DFT results

Ra2OBrF (space group P3m1) was studied in r2SCAN+rVV10, where its mean Bader charge (Ra) equals 1.59 e, its mean Bader charge (O) equals -1.49 e, its mean Bader charge (Br) equals -0.82 e and its mean Bader charge (F) equals -0.87 e.
Pt3Y8Se4S (space group R-3m) was studied in r²SCAN, where its electrons per atom (filled shells, Y 4d) equals 2.0, its band centre from the Fermi level (filled shells, Y 4d) equals -3.11 eV, its electrons per atom (filled shells, Pt 5d) equals 9.0, its band centre from the Fermi level (filled shells, Pt 5d) equals -3.72 eV, its electrons per atom (filled shells, Se 4p) equals 4.7 and its band centre from the Fermi level (filled shells, Se 4p) equals -4.34 eV.